Calculated properties

Formula	Space group	Method	Remark	Result
Sn₂Ca₆NF	Fm3̄m	r2SCAN	-	conventional cell volume (Z = 4) 935.5 Å³; volume per atom 23.39 Å³
HfCdN₂	R3̄m	r2SCAN	-	unit cell volume (hexagonal axes) 152.0 Å³; number of formula units Z 3
ThGeTe	P4/nmm	r2SCAN+rVV10	-	volume of the unit cell 163.3 Å³; number of atoms in the cell 6
smithsonite (zinc carbonate)	-	SCAN	-	unit cell volume (hexagonal axes, 30 atoms) 277.8 Å³
InWBa₂O₆	Fm3̄m	optPBE-vdW	-	unit cell volume 582.8 Å³; number of formula units Z 4; volume per atom 14.57 Å³
W₃NbSe₆Te₂	P6̄m2	r2SCAN+D3(BJ)	-	volume of the unit cell (12 atoms) 263.0 Å³
GaIn	Cmcm	PBEsol	-	unit-cell volume 175.5 Å³; number of formula units Z 4
CaSb2F12	P-1	HSE06+D3	-	volume of the conventional unit cell (Z = 1) 232.4 Å³; volume per atom 15.50 Å³
Fe₃Mn₃SiP₂	P6̄2m	PBE	-	volume of the unit cell 105.8 Å³; number of formula units Z 1; volume per atom 11.75 Å³
Lu3LiAl2	P4/mmm	PBEsol	-	volume of the unit cell (Z = 1) 129.3 Å³; volume per atom 21.55 Å³
Si₃CGe₂	I4̄m2	PBEsol	-	unit-cell volume 203.3 Å³; number of formula units Z 2; volume per atom 16.94 Å³
BaCo2Si2	I4/mmm	HSE06	-	unit-cell volume 183.8 Å³; number of formula units Z 2; volume per atom 18.38 Å³
Ga₅ZnHf₂	Cmmm	PBEsol	-	unit cell volume 264.1 Å³; number of formula units Z 2; volume per atom 16.51 Å³
Cd₂KRbAs₂	P3̄m1	PBEsol	-	unit cell volume (6 atoms) 181.6 Å³; volume per atom 30.27 Å³
MnTiZn₂O₆	P4/mmm	PBE	-	cell volume V 108.2 Å³; number of formula units Z 1
C4H4N4O	P21/c	r2SCAN+rVV10	-	unit cell volume (52 atoms) 556.4 Å³
ordered Mg₀.₅Zn₀.₅O	Cm	MACE-MPA-0 (machine-learned potential)	-	unit cell volume 293.9 Å³; number of atoms in the cell 24
RuMoTi	P4/nmm	r2SCAN	-	unit cell volume 89.52 Å³; number of formula units Z 2; volume per atom 14.92 Å³
BaCuGa3	I4mm	r2SCAN	-	unit cell volume (10 atoms) 213.2 Å³
SnCoCuAg	F4̄3m	PBEsol	-	unit cell volume (16 atoms) 235.0 Å³; volume per atom 14.69 Å³
nickel monosilicide (NiSi)	Pmmn	r2SCAN	-	volume of the conventional unit cell (Z = 2) 45.53 Å³; volume per atom 11.38 Å³
Sc4ZrCu	P4/mmm	SevenNet-l3i5 (machine-learned potential)	-	cell volume 132.3 Å³; number of formula units Z 1; volume per atom 22.05 Å³
WMn2Al	P4/mmm	PBEsol	-	cell volume (4 atoms) 50.22 Å³; volume per atom 12.55 Å³
YbPuB₂O₆	R3̄	r2SCAN+U	-	unit cell volume (hexagonal axes) 369.3 Å³; number of atoms in the cell 30
TlGaF₆	R3̄	optB88-vdW	-	cell volume V (hexagonal axes) 319.7 Å³; number of formula units Z 3
ScNi2Al2Si	Cmcm	r2SCAN	-	unit cell volume (Z = 4) 345.6 Å³
Au₈V	I4/mmm	PBEsol	not the ground state	unit cell volume (Z = 2) 302.1 Å³
PbPtS	Pca2₁	SCAN	-	conventional cell volume 240.0 Å³; number of atoms in the cell 12
SbSeO	C2	MACE-MPA-0+D3(BJ) (machine-learned potential)	doubtful: it relaxed to a cell whose proportions differ from the given one's by over 8%	volume of the conventional unit cell 242.9 Å³; number of formula units Z 4; volume per atom 20.24 Å³
Co16CrGe7O32	P-43m	HSE06	-	unit cell volume 576.2 Å³; number of formula units Z 1
Pd₂Te₃	R3̄m	r2SCAN+rVV10	-	volume of the unit cell (hexagonal axes, 30 atoms) 707.7 Å³
GeC₂O₆	C222	WC	-	cell volume V (Z = 2) 190.5 Å³; volume per atom 10.58 Å³